Fe₄BaCsAs₄ in P4/mmm
functional: r2SCAN
unit-cell volume: 229.2 Å³
number of atoms in the cell: 10

Lu₂O₂S in P3̄m1
functional: HSE06+D3
unit cell volume (Z = 1): 75.15 Å³

LaPdAuO4 in C2/c
functional: r2SCAN
unit cell volume: 379.4 Å³
number of formula units Z: 4

Sn₂CuPd₂Au in P3m1
functional: PBEsol
cell volume: 99.98 Å³
number of atoms in the cell: 6

NiMgO₂ in P4/mmm
functional: PET-OMat-S (machine-learned potential)
unit-cell volume (4 atoms): 38.11 Å³

Na₂KRbSeS in Imm2
functional: r2SCAN
volume of the unit cell: 683.1 Å³
number of formula units Z: 4

Pd4SiGe3 in Pmm2
functional: LDA
volume of the conventional unit cell: 151.4 Å³
number of formula units Z: 1

Ni₄Ge in P1̄
functional: PBEsol
unit-cell volume (Z = 2): 108.9 Å³
volume per atom: 10.89 Å³